DFT results

Within r²SCAN+SOC, holes in the valence band of BiB4O6(OH)3 (space group No. 2) is found to have a highest power factor over relaxation time (300 K) of 7.8 ×10¹⁰ W/(m K² s), a highest power factor over relaxation time (600 K) of 13 ×10¹⁰ W/(m K² s) and a highest power factor over relaxation time (900 K) of 16 ×10¹⁰ W/(m K² s).
CB electrons in ScHCl (space group No. 166) was studied in r²SCAN+SOC (remark: The undoped crystal's own electrons and holes change the coefficient by 10 μV/K or more up to 10²¹ per cm³ at 300 K, up to 10²¹ at 600 K and up to 10²¹ at 900 K, and the second set's often at heavier doping and lower temperature too. Those values hang on the overlap, and on giving electrons and holes the same relaxation time. r2SCAN can close a real gap. HSE06 gives these bands no gap), where its highest power factor over relaxation time (300 K) equals 4.6 ×10¹⁰ W/(m K² s), its highest power factor over relaxation time (600 K) equals 11 ×10¹⁰ W/(m K² s) and its highest power factor over relaxation time (900 K) equals 16 ×10¹⁰ W/(m K² s).
Within HSE06+SOC, holes in the valence band of Mo2Sb2O11 (space group No. 166) is found to have a highest power factor over relaxation time (300 K) of 22 ×10¹⁰ W/(m K² s), a highest power factor over relaxation time (600 K) of 33 ×10¹⁰ W/(m K² s) and a highest power factor over relaxation time (900 K) of 36 ×10¹⁰ W/(m K² s).
Within r²SCAN+SOC, electrons in BiRhTeO6 (space group P-31c) (remark: The undoped crystal's own electrons and holes change the coefficient by 10 μV/K or more up to 10¹⁸ per cm³ at 900 K, and the second set's often at heavier doping and lower temperature too. Those values hang on the gap, and on giving electrons and holes the same relaxation time. r2SCAN usually makes a gap too narrow. HSE06 gives these bands a gap of 2.36 eV) is found to have a highest power factor over relaxation time (300 K) of 15 ×10¹⁰ W/(m K² s), a highest power factor over relaxation time (600 K) of 31 ×10¹⁰ W/(m K² s) and a highest power factor over relaxation time (900 K) of 39 ×10¹⁰ W/(m K² s).
Holes in the valence band of Ba2SrUO6 (space group No. 14) was studied in HSE06+SOC, where its highest power factor over relaxation time (300 K) equals 16 ×10¹⁰ W/(m K² s), its highest power factor over relaxation time (600 K) equals 20 ×10¹⁰ W/(m K² s) and its highest power factor over relaxation time (900 K) equals 19 ×10¹⁰ W/(m K² s).
CB electrons in LaYCu2O2Se2 (space group No. 99) was studied in HSE06+SOC, where its highest power factor over relaxation time (300 K) equals 6.3 ×10¹⁰ W/(m K² s), its highest power factor over relaxation time (600 K) equals 20 ×10¹⁰ W/(m K² s) and its highest power factor over relaxation time (900 K) equals 38 ×10¹⁰ W/(m K² s).
CB electrons in SrPd (space group No. 63) was studied in r²SCAN+SOC (remark: The undoped crystal's own electrons and holes change the coefficient by 10 μV/K or more up to 10²⁰ per cm³ at 300 K, up to 10²¹ at 600 K and up to 10²¹ at 900 K, and the second set's often at heavier doping and lower temperature too. Those values hang on the overlap, and on giving electrons and holes the same relaxation time), where its highest power factor over relaxation time (300 K) equals 15 ×10¹⁰ W/(m K² s), its highest power factor over relaxation time (600 K) equals 28 ×10¹⁰ W/(m K² s) and its highest power factor over relaxation time (900 K) equals 36 ×10¹⁰ W/(m K² s).
Holes in the valence band of tetragonal beta-bismuth trioxide was studied in HSE06+SOC, where its highest power factor over relaxation time (300 K) equals 13 ×10¹⁰ W/(m K² s), its highest power factor over relaxation time (600 K) equals 25 ×10¹⁰ W/(m K² s) and its highest power factor over relaxation time (900 K) equals 30 ×10¹⁰ W/(m K² s).
Within r²SCAN+SOC, holes in the valence band of Sb2SeS2 (space group No. 12) (remark: The undoped crystal's own electrons and holes change the coefficient by 10 μV/K or more up to 10¹⁸ per cm³ at 900 K, and the second set's often at heavier doping and lower temperature too. Those values hang on the gap, and on giving electrons and holes the same relaxation time. r2SCAN usually makes a gap too narrow. HSE06 gives these bands a gap of 1.36 eV) is found to have a highest power factor over relaxation time (300 K) of 10 ×10¹⁰ W/(m K² s), a highest power factor over relaxation time (600 K) of 25 ×10¹⁰ W/(m K² s) and a highest power factor over relaxation time (900 K) of 36 ×10¹⁰ W/(m K² s).
Holes in the valence band of Cu2HgSnTe2S2 (space group No. 5) was studied in r²SCAN+SOC (remark: The undoped crystal's own electrons and holes change the coefficient by 10 μV/K or more up to 10¹⁹ per cm³ at 300 K, up to 10²⁰ at 600 K and up to 10²⁰ at 900 K, and the second set's often at heavier doping and lower temperature too. Those values, of which some even have their sign reversed, hang on the gap, and on giving electrons and holes the same relaxation time. r2SCAN usually makes a gap too narrow. HSE06 gives these bands a gap of 0.51 eV), where its highest power factor over relaxation time (with a coefficient of at least 100 microvolt per K, 300 K) equals 7.9 ×10¹⁰ W/(m K² s).
Within HSE06+SOC, holes in the valence band of SrMgB2O5 (space group No. 14) (remark: The holes are so heavy that they may hop rather than move in bands, which the calculation assumes) is found to have a highest power factor over relaxation time (600 K) of 13 ×10¹⁰ W/(m K² s) and a highest power factor over relaxation time (900 K) of 14 ×10¹⁰ W/(m K² s).
CB electrons in mercury indium selenide (space group No. 82) was studied in r²SCAN+SOC, where its highest power factor over relaxation time (300 K) equals 1.3 ×10¹⁰ W/(m K² s), its highest power factor over relaxation time (600 K) equals 3.7 ×10¹⁰ W/(m K² s) and its highest power factor over relaxation time (900 K) equals 6.6 ×10¹⁰ W/(m K² s).